Computed values

Ca2 Mg3 Y1 (P4/mmm), (110) slab, 5.4 Å thin film | r²SCAN+D3(BJ) (remark: doubtful) | density of states within about 0.2 eV of the Fermi level: 0.936 states/eV per atom
SrAg2(CO3)2 (P-3) | r²SCAN+rVV10 | mean Bader basin volume (Ag): 20.3 Å³ | mean Bader basin volume (Sr): 16.5 Å³ | mean Bader basin volume (C): 2.8 Å³ | mean Bader basin volume (O): 14.7 Å³
ScAlO3 (P63cm), temperature: 300 | Boltzmann equation in PBEsol | mean lattice thermal conductivity at 300 K by the Boltzmann equation in PBEsol: 16.49 W/(m K) | lattice thermal conductivity in its worst direction at 300 K by the Boltzmann equation in PBEsol: 16.04 W/(m K) | ratio of the best direction's lattice thermal conductivity to the worst's at 300 K by the Boltzmann equation in PBEsol: 1.08 | mean width of the phonons, as a share of their frequency, at 300 K by the Boltzmann equation in PBEsol: 1.23 % | share of the lattice thermal conductivity that is tunnelling between modes at 300 K by the Boltzmann equation in PBEsol: 6.00 %
In1 Mg6 Zn5 (P2/m) | r2SCAN meta-GGA | states at the Fermi level: 0.32 per eV per atom
In2 Rh2 Sn1 (P-3m1), +1.5% isotropic strain within the (0001) plane | SevenNet-l3i5 (machine-learned potential) | lowest optical phonon at the zone centre (negative if imaginary): 75.28 cm⁻¹
Co3 F4 O2 (P-1) | r²SCAN+U | magnetisation: 0.12 T | spin polarisation at Fermi level: 100 %
ordered Mg0.75Cd0.25Te (P-43m), interstitial Mg (Mg_i) diffusion, ion charge: 2, path: the easiest | r²SCAN+rVV10 on a learned potential's paths | migration barrier: 0.75 eV
Nb2 Ni1 Sb1 (P2_1/m) | HISS | theoretical band gap: 0.00 eV
C16 Dy1 Hf15 (Im-3m) | r2SCAN meta-GGA | volume: 12.7 Å³/atom
Ag5 Mg1 O6 Sb1 (P-31c) | r2SCAN meta-GGA | elastic constant (C11): 179 GPa | elastic constant (C12): 92.3 GPa | elastic constant (C13): 78.9 GPa | elastic constant (C33): 297 GPa | elastic constant (C44): 15.9 GPa | elastic constant (C15): 2.4 GPa
As1 Au3 Te4 (I-42m), constrained to the Cu3AsTe4 lattice | r2SCAN meta-GGA | lowest optical phonon at the zone centre (negative if imaginary): -31.71 cm⁻¹
Fe1 Na1 O8 Se2 (C2/m), absolute temperature 300 K | r²SCAN+U | median speed (heat carriers along the best direction): 2.5 km/s | median lifetime (heat carriers along the best direction): 2.3 ps